Computed values

crystal	space group	method	result
Au3In3Sb	#148	r2SCAN	unscreened free-carrier plasma energy ħω_p 5.20 eV; lowest bare plasma energy over all polarisations 4.66 eV; lowest-energy plasmon 11.30 eV; localised surface plasmon Q factor (−ε_1/ε_2) for 633 nm light 1.2; solar absorptance of an opaque sample 20 %; daylight transmission at 10 nm thickness 21 %
CaLaMg2Ag4	R-3m	r2SCAN	unscreened free-carrier plasma energy ħω_p 4.05 eV; lowest bare plasma energy over all polarisations 3.84 eV; lowest-energy plasmon 10.72 eV; localised surface plasmon Q factor (−ε_1/ε_2) for 633 nm light 1.2; solar absorptance of an opaque sample 28 %; daylight transmission at 10 nm thickness 43 %
Sc4Ru2PtIn	#166	r2SCAN	unscreened free-carrier plasma energy ħω_p 3.65 eV; lowest bare plasma energy over all polarisations 3.43 eV; lowest-energy plasmon 12.88 eV; localised surface plasmon Q factor (−ε_1/ε_2) for 633 nm light 0.05; solar absorptance of an opaque sample 42 %; daylight transmission at 10 nm thickness 36 %
La3Al2Ge4	#12	r2SCAN	unscreened free-carrier plasma energy ħω_p 3.09 eV; lowest bare plasma energy over all polarisations 2.68 eV; lowest-energy plasmon 14.03 eV; solar absorptance of an opaque sample 45 %; daylight transmission at 10 nm thickness 24 %; hyperbolic spectral bandwidth Δ(ħω) 0.00 eV